First-principles data

compound	symmetry	theory	result
potassium tetrachloridoferrate(III)	P2_1/c, monoclinic	PBEsol	cell volume V (Z = 4) 696.0 Å³; volume per atom 29.00 Å³
Ni3Pt6CoFe2	C2/m, monoclinic	HSE06	unit cell volume 331.0 Å³; number of atoms in the cell 24
Cd3Hg3Se5Te	P3m1	SG4	cell volume V (12 atoms) 354.6 Å³
Ba(O2)3	C2/c	r²SCAN	cell volume V (Z = 4) 455.6 Å³
WSrBa2O6	R-3, rhombohedral	HSE06	unit cell volume (hexagonal axes, Z = 3) 473.1 Å³
Zn8Mg2Se8TeS	C2, monoclinic	PET-OMAD-S (machine-learned potential)	unit cell volume (40 atoms) 931.1 Å³
InCa2S3	P-3m1, trigonal	r²SCAN+rVV10	unit cell volume 137.1 Å³; number of formula units Z 1
V2CN	Amm2, orthorhombic	PBEsol	volume of the unit cell 223.5 Å³; number of atoms in the cell 24